Simulation summary

GaAlSb2 (P-4m2)
functional: PBEsol
unit cell volume: 115.9 Å³
number of formula units Z: 1
volume per atom: 28.97 Å³

Na2PdH2 (I4/mmm)
functional: PET-MAD-S 1.6 (machine-learned potential)
unit cell volume (Z = 2): 139.4 Å³

CaCu5-type LaCu5
functional: r2SCAN
unit cell volume (6 atoms): 93.12 Å³

Sc8Fe2InGa5 (I4/mmm)
functional: r2SCAN+rVV10
unit cell volume (32 atoms): 574.1 Å³

GaAlPSb (Pmm2)
functional: PET-OMat-S+D3(BJ) (machine-learned potential)
unit cell volume: 97.24 Å³
number of formula units Z: 1

Ti2Zn2GaAl3 (Cmmm)
functional: r2SCAN
unit cell volume (16 atoms): 239.5 Å³

InGa3Al2P2As4 (P1)
functional: PET-OMAD-S (machine-learned potential)
unit cell volume (12 atoms): 272.6 Å³

NpPd3 (Pm-3m)
functional: PBEsol
unit cell volume: 67.72 Å³
number of atoms in the cell: 4

HfWO5 (Pm)
functional: PBEsol
unit cell volume: 178.2 Å³
number of atoms in the cell: 14

Al3BN4 (P-43m)
functional: MS0
unit cell volume (8 atoms): 73.61 Å³

HfNb2In (P4/mmm)
functional: AM05
unit cell volume (Z = 1): 76.48 Å³

Pb2SeTe (I41/amd)
functional: r2SCAN
unit cell volume (16 atoms): 516.3 Å³

Ti3TaNb2Mn3Ru3 (Cmm2)
functional: r2SCAN
unit cell volume: 344.3 Å³
number of formula units Z: 2

Al4SnC2Se (P-6m2)
functional: PBEsol
unit cell volume: 111.8 Å³
number of formula units Z: 1
volume per atom: 13.97 Å³

Ta5Rh (C2/m)
functional: r2SCAN
unit cell volume: 206.4 Å³
number of formula units Z: 2

Ta2Nb2Si3Ge (Pm)
functional: PET-OMat-S (machine-learned potential)
unit cell volume (8 atoms): 131.5 Å³
volume per atom: 16.44 Å³

WSeS (P-6m2)
functional: r2SCAN+rVV10
unit cell volume: 117.8 Å³
number of formula units Z: 2
volume per atom: 19.64 Å³

Ba3AsPO2Se6 (P3m1)
functional: vdW-DF-C09
unit cell volume: 358.3 Å³
number of formula units Z: 1

B2 HfRu (Pm-3m)
functional: MACE-MPA-0 (machine-learned potential)
unit cell volume: 34.14 Å³
number of atoms in the cell: 2

BiO2 (C2/c)
functional: r2SCAN
unit cell volume (24 atoms): 343.0 Å³

CuCdBS3 (Cm)
functional: HSEsol
unit cell volume: 407.0 Å³
number of formula units Z: 4

Ti2InN (R-3m)
functional: HSE03
unit cell volume (hexagonal axes, Z = 3): 170.2 Å³

TiNb6MoO20 (Pm)
functional: rev-vdW-DF2
unit cell volume: 389.2 Å³
number of atoms in the cell: 28
volume per atom: 13.90 Å³

Zn4S3Se (Amm2)
functional: PBE
unit cell volume: 336.2 Å³
number of atoms in the cell: 16
volume per atom: 21.01 Å³